Crystal; Space group; System; Method; Remark; Result; experiment
cubic potassium antimonide; -; -; PBEsol+D3(BJ); -; calculated minimum direct band gap 1.212 eV; band gap 1.4 eV (cubic, p-type)
Ti2CGe MAX phase; -; point defect Mo(Ti), 1/16 substitution; DFT (PBEsol); doubtful: the average over energy may be far from the value at the Fermi level itself, and can even change the other way; average DOS within approximately ±0.4 eV of the Fermi level 0.439 states/eV per atom; -
U3ON2; C2/m; -; DFT (r2SCAN); -; "ρ 14.31 g cm⁻³; cohesive energy 6.69 eV atom⁻¹; N(E_F) 0.73 per eV per atom"; -
ZnHgIn4S8; F-43m; -; DFT (PBE); -; birefringence (n_e − n_o) 0.000; -
MgCd2Te3; I-4m2; -; DFT (PBEsol); without LO-TO splitting; highest optical phonon frequency at Γ 261 cm^-1; -
Cs2Pt3Po4; C2/m; -; r²SCAN+rVV10; -; magnetization M 0.00 μ_B/atom; -
Ru3Rh; Pm-3m; -; optB86b-vdW; -; average DOS within approximately ±0.4 eV of the Fermi level 1.056 states/eV per atom; -
Si7AsH7; P1; -; G0W0 with the Wannier-Mott model (from r²SCAN); with the binding by the Wannier-Mott model; calculated optical energy gap from BSE on top of G0W0 3.13 eV; -